Pb2ZrTiO6 [R3m] was studied in BLYP, where its unit cell volume (hexagonal axes, 30 atoms) equals 433.6 Å³ and its volume per atom equals 14.45 Å³.